formula & space group & theory & remark & result \\
\hline
Ag$_4$STe$_3$Ti & Cm & r2SCAN+rVV10+SOC & - & unit cell volume (18 atoms) 482.6 Å³ \\
Ac$_3$SiTe$_2$ & Fddd & r2SCAN+rVV10 & - & unit cell volume 3511 Å³; number of atoms in the cell 96 \\
AgLaSb$_2$ & P4/nmm & r2SCAN+rVV10 & - & unit cell volume (Z = 2) 211.4 Å³; volume per atom 26.42 Å³ \\
Mo$_6$NiRh & Pm-3 & PBE & - & unit cell volume 120.1 Å³; number of formula units Z 1; volume per atom 15.01 Å³ \\
GeSi & I2$_1$3 & GFN1-xTB (tight binding) & - & unit cell volume 339.8 Å³; number of atoms in the cell 16 \\
Al$_4$Co$_2$Pt & C2/m & r2SCAN+rVV10 & - & unit cell volume 186.8 Å³; number of atoms in the cell 14; volume per atom 13.34 Å³ \\
Al$_4$Co$_2$CuPt & R-3m & PBEsol & - & unit cell volume (hexagonal axes, Z = 3) 297.7 Å³; volume per atom 12.40 Å³ \\
Cu$_2$Ni & I4/mmm & r2SCAN & - & unit cell volume 66.21 Å³; number of atoms in the cell 6 \\
Zr2HgAl & P4/mmm & SOGGA & - & unit cell volume 77.62 Å³; number of formula units Z 1 \\
Te$_2$Y & P4/nmm & r2SCAN+rVV10 & - & unit cell volume (Z = 2) 173.5 Å³; volume per atom 28.92 Å³ \\
LaNi$_2$Sb$_2$ & P4/nmm & r2SCAN & - & unit cell volume 202.4 Å³; number of formula units Z 2 \\
AsSiTa & P4/nmm & r2SCAN & - & unit cell volume (6 atoms) 96.42 Å³ \\
CCdTi$_2$ MAX phase & - & PBE & - & unit cell volume 121.3 Å³; number of atoms in the cell 8; volume per atom 15.16 Å³ \\
AlGa$_3$NSb$_3$ & Pmm2 & HSE06 & - & unit cell volume (8 atoms) 183.8 Å³ \\
As$_5$Cu$_4$U$_2$ & I4/mmm & PBEsol & - & unit cell volume 369.4 Å³; number of formula units Z 2; volume per atom 16.79 Å³ \\
N$_2$NbTa & P-6m2 & PBE & - & unit cell volume (4 atoms) 42.95 Å³ \\
CoHf$_2$Sn$_3$ & Cmmm & HSE06 & - & unit cell volume 276.2 Å³; number of formula units Z 2 \\
C$_2$TaW & R-3m & PET-OMAD-S (machine-learned potential) & - & unit cell volume (hexagonal axes) 127.1 Å³; number of atoms in the cell 12 \\
MoBO₃ & R3̄c & PBE0 & - & unit cell volume (hexagonal axes) 299.1 Å³; number of formula units Z 6 \\
CdGe$_2$Si$_2$Sr$_2$Zn$_3$ & C2 & PBEsol & - & unit cell volume 399.5 Å³; number of formula units Z 2 \\
AgPY & P-6m2 & HISS & - & unit cell volume 59.92 Å³; number of atoms in the cell 3 \\
In$_3$PdZn$_4$ & P4/mmm & PET-OMAD-S (machine-learned potential) & doubtful: it relaxed to a cell whose proportions differ from the given one's by over 8% & unit cell volume (Z = 1) 145.9 Å³; volume per atom 18.23 Å³ \\
Ta$_4$V$_5$ & I4/mmm & SG4 & - & unit cell volume (Z = 2) 273.8 Å³; volume per atom 15.21 Å³ \\
FH$_5$O$_2$Si$_2$ & P1 & r2SCAN+D4 & - & unit cell volume (Z = 1) 118.9 Å³ \\